DFT results

compound  symmetry  method  conventional cell volume (24 atoms) [Å³]
cubic Pb2K  Fd-3m  GGA-PBE  889.0